CsRb3Sn4Bi4 in Cm; PET-OMat-S+D3(BJ) (machine-learned potential); cell volume V: 986.0 Å³; number of formula units Z: 2; volume per atom: 41.08 Å³
Co2AlGe2 in P3m1, no. 156; DFT (LDA); cell volume V (5 atoms): 63.55 Å³; volume per atom: 12.71 Å³